Computed values

cubic PbTi3B in Pm-3m, in the Ti3GaB lattice; DFT-r2SCAN; magnetization M: 0.00 μB per atom
rhombohedral MnFe3Ta2 in R-3m; DFT-HSE06; magnetization M: 1.51 μB per atom
rhombohedral In17ScN18 in R3m; r²SCAN+rVV10; magnetization M: 0.00 μB per atom
RuCo4In2Ga in I4mm; DFT-r2SCAN; magnetization M: 0.73 μB per atom
trigonal Ni5MgSc in P3m1; DFT-r2SCAN (remark: the magnetic order is undecided); magnetization M: 0.11 μB per atom
Ba7Sr2Ag2 in Cm; DFT-r2SCAN; magnetization M: 0.00 μB per atom
trigonal Sn3V2S6Se4 in P3m1; r²SCAN+D3(BJ); magnetization M: 0.14 μB per atom
LiMn3Ti2O10 in P1; r²SCAN+U; magnetization M: 0.00 μB per atom
tetragonal CoYSi in I4/mmm; DFT-r2SCAN; magnetization M: 0.00 μB per atom
monoclinic BiPd8Mn2 in C2/m; DFT-r2SCAN; magnetization M: 0.00 μB per atom
Fe7C3 in Pnma; DFT-PBE; magnetization M: 1.19 μB per atom
monoclinic Y2SrF8 in C2/m; r²SCAN0; magnetization M: 0.00 μB per atom
cubic In2O3; DFT-r2SCAN; magnetization M: 0.00 μB per atom
K2AgCdBr6 in P21/c; r²SCAN+rVV10; magnetization M: 0.00 μB per atom
orthorhombic Nb3Ti7 in Immm; DFT-r2SCAN; magnetization M: 0.06 μB per atom
orthorhombic MnF5 in Pnma; r²SCAN+rVV10; magnetization M: 0.33 μB per atom
monoclinic C10H10CuN4O6 in P21/c; r²SCAN+rVV10; magnetization M: 0.03 μB per atom
KIn2F8 in C2/m; DFT-r2SCAN; magnetization M: 0.09 μB per atom
trigonal V2TaC3 in P-3m1; DFT-r2SCAN; magnetization M: 0.00 μB per atom
cubic Cr4CdCuS8 in F-43m; DFT-r2SCAN; magnetization M: 0.79 μB per atom
Y3CoBi in P21/m; r²SCAN+rVV10; magnetization M: 0.45 μB per atom
tetragonal AuUP2 in I4/mmm; LDA (VWN) (remark: doubtful); magnetization M: 0.00 μB per atom
CsBiSiS4 in P21/c; r²SCAN+rVV10; magnetization M: 0.00 μB per atom
orthorhombic Pd3Ni2Fe3 in Pmmm; DFT-r2SCAN; magnetization M: 1.48 μB per atom
orthorhombic PtPdAg2S4 in Cmmm; DFT-r2SCAN; magnetization M: 0.00 μB per atom
monoclinic HfTlH2Cl8 in C2/m; r²SCAN+rVV10; magnetization M: 0.00 μB per atom
hexagonal Ni4MgS5 in P63/mmc; r²SCAN+rVV10; magnetization M: 0.00 μB per atom
tetragonal GaIn3N4 in I-42m; DFT-r2SCAN; magnetization M: 0.00 μB per atom
orthorhombic Sn12RhGe3O31Cl in Fmm2; DFT-HSE06; magnetization M: 0.00 μB per atom
tetragonal Pd2Si in I4/mmm; DFT-r2SCAN; magnetization M: 0.00 μB per atom
monoclinic VBaO3 in P21/m, in the SrVO3 lattice; BEEF-vdW; magnetization M: 0.20 μB per atom
cubic perovskite MnTlCl3; rVV10 (remark: in its own antiferromagnetic order); magnetization M: 0.00 μB per atom